crystal  symmetry  functional  remark  result
ScCuBaS$_{3}$  Cmcm, orthorhombic  r2SCAN+rVV10  -  total magnetic moment 0.00 μB per formula unit
InYbTlTe$_{3}$  Cmcm, orthorhombic  r2SCAN+rVV10  -  magnetic moment 0.07 μB per formula unit
Cu13Al3  Amm2  DFT (r2SCAN)  -  total spin moment 0.00 μB/formula unit
Ba$_{2}$UO$_{10}$P$_{2}$  C2/m, monoclinic  DFT (PBE)  -  net magnetic moment 0.00 μB per formula unit
SnSbBr  P3m1, trigonal  r2SCAN+rVV10  -  net magnetic moment per f.u. 0.00 μB
Mn$_{7}$Cl$_{12}$  P$\bar{3}$m1, trigonal  r2SCAN+U+rVV10  the magnetic order is undecided  total spin moment 15.00 μB per formula unit
Ni$_{2}$ZnO$_{4}$  Imma, orthorhombic  r2SCAN+U  -  net magnetic moment 0.00 μB per formula unit
MgP$_{4}$  P2$_{1}$/c, monoclinic  DFT (r2SCAN)  -  net magnetic moment per f.u. 0.00 μB
Mo$_{5}$Nb$_{3}$  Im$\bar{3}$m, cubic  DFT (r2SCAN)  -  magnetic moment 0.00 μB per formula unit
BiGaFe$_{2}$Pr  I4mm, tetragonal  DFT-LDA  4f moments left out; another spin order may be lower  magnetic moment 1.49 μB/formula unit
PtMnGe  Pnma, orthorhombic  DFT (r2SCAN)  -  net moment per formula unit 0.00 μB
AsPS2Br4  P1  r2SCAN+D4  -  magnetic moment 0.00 μB per formula unit
Eu$_{4}$As$_{2}$O  I4/mmm, tetragonal  r2SCAN+rVV10  -  total magnetic moment 28.0 μB per formula unit
MnP$_{2}$  P6/mmm, hexagonal  r2SCAN+rVV10  not the ground state  total magnetic moment per formula unit 0.00 μB
VMnCsF$_{6}$  P312, trigonal  EV93  another spin order may be lower  magnetic moment 7.00 μB per formula unit
Fe$_{2}$BaGeO$_{6}$  Cc, monoclinic  PBE+U  -  total magnetic moment per formula unit 0.00 μB
In$_{4}$Pt$_{3}$K  P4/mmm, tetragonal  DFT (r2SCAN)  -  net moment 0.00 μB/formula unit
K3Mg2NpS6  C2/m  DFT (r2SCAN)  -  net magnetic moment per f.u. 0.00 μB
CuTlTe  P6$_{3}$/mmc, hexagonal  r2SCAN+rVV10  -  net magnetic moment 0.00 μB per formula unit
Bi$_{2}$Ge$_{2}$O$_{7}$  Fd$\bar{3}$m, cubic  SCAN  -  net magnetic moment 0.00 μB per formula unit
LiMgAu  Pnma  DFT (r2SCAN)  -  net magnetic moment per f.u. 0.00 μB
FeBr$_{2}$  P4$_{2}$/mnm, tetragonal  vdW-DF-C09  not the ground state  net magnetic moment 4.00 μB per formula unit
SnZrFeLiO$_{6}$  R3, rhombohedral  WC  not the ground state  net moment 5.0 μB/formula unit
IrSrO$_{3}$  Cmcm, orthorhombic  DFT (PBEsol)  -  total magnetic moment per formula unit 0.36 μB